Computed values

Ba8IrPtAu2 [P2/m] | DFT (r2SCAN) | states at Fermi level with spin-orbit coupling 0.48 per eV per atom
LiAgCl2 [P-4m2] | DFT (r2SCAN) | electron density of states mass 0.44 m_e | effective density of conduction states at 300 K 7.3e+18 per cm³ | distance to the next conduction band 2.77 eV | hole mass 3.5 m_e | hole density of states mass 5.3 m_e | effective density of valence states at 300 K 3.1e+20 per cm³
Sr2CuNSe [P4/mmm] | hybrid DFT (HSE06) | computed band gap 1.0 eV
YbYAgS3 [C2/m] | DFT (r2SCAN) | formation energy -1.8 eV per atom
Na3Mg3Hf6Ta2N14 [R3] | DFT (PBEsol) | volume 11 Å³ per atom
LiBC (lithium borocarbide) [P63/mmc], evaluated at temperature T = 300 K | DFT (r2SCAN) | lattice thermal conductivity within one 100 nm grain (a) 74 W/(m K) | lattice thermal conductivity within one 100 nm grain (b) 74 W/(m K) | lattice thermal conductivity within one 100 nm grain (c) 17 W/(m K)
YOBr/BiITe van der Waals heterostructure | r2SCAN+rVV10 with HSE06 band edges | electron barrier from the lower sheet into the upper 2.45 eV
Zr2FePtSb2 [I-42d], holes | r2SCAN + spin-orbit coupling (remark: The undoped crystal's own electrons and holes change the coefficient by 10 μV/K or more up to 10¹⁸ per cm³ at 900 K, and the second set's often at heavier doping and lower temperature too. Those values hang on the gap, and on giving electrons and holes the same relaxation time. HSE06 gives these bands a gap of 1.54 eV) | Seebeck coefficient at 300 K (doping 1e+18 per cm³) 685 μV/K | Seebeck coefficient at 300 K (doping 1e+19 per cm³) 487 μV/K | Seebeck coefficient at 300 K (doping 1e+20 per cm³) 295 μV/K | Seebeck coefficient at 300 K (doping 1e+21 per cm³) 127 μV/K
LuGa3 (20-21) surface [P63/mmc] | DFT (r2SCAN) | surface energy 1.0 J/m²
Zr5Sn3Ge [P63/mcm] | DFT (r2SCAN) | field gradient Vzz (Sn) -10.0 ×10²¹ V/m² | field gradient's asymmetry (Sn) 0.80 | field gradient Vzz (Ge) 10.5 ×10²¹ V/m² | field gradient's asymmetry (Ge) 0.00 | quadrupole coupling size (Ge) 49.8 MHz | highest NQR line (Ge) 8.30 MHz
C12H10Br2FeN2O6 [P21/c] | r2SCAN+rVV10 | layer net moment 4 μB per formula unit | layer thickness between outermost nuclei 10.83 Å | layer spacing in the crystal 10.12 Å | shortest contact between layers 2.80 Å
TiNbAl [Pnma] | DFT (r2SCAN) | mean interband ε2 from 800 to 2500 nm 42
Na3Tm2InSe6 [C2/m], Mg dopant on an In site (Mg(In)), under the most favorable growth conditions for the defect | r2SCAN+rVV10 with HSE06 band edges (remark: further charges may be stable) | formation energy with Fermi level at valence band top (charge +1) 0.69 eV | formation energy with Fermi level at valence band top (charge 0) 0.49 eV | formation energy with Fermi level at valence band top (charge -1) 0.79 eV
CsZr8W60Bi8 [Cmmm] | r2SCAN+rVV10 | volume 18 Å³ per atom
Pt2Cu2Zn7 [Imm2] | DFT (r2SCAN) | colour CIELAB (L*) 81 | colour CIELAB (a*) 4 | colour CIELAB (b*) 5 | colour CIELAB (C*) 7
melt-quenched amorphous ZnSnGaAlOx (Zn:Sn:Ga:Al = 55:21:13:11) | DFT (r2SCAN) (remark: a learned potential made the glass) | static dielectric constant 13.309